Q: What does MACE-MPA-0 (machine-learned potential) give for the V_Ge^{0} defect (site 1 of 2) in YGe2TaO8 [I-4m2] (36-atom supercell, referenced to the pure elements) (remark: doubtful)?
A: The formation energy is 9.8 eV.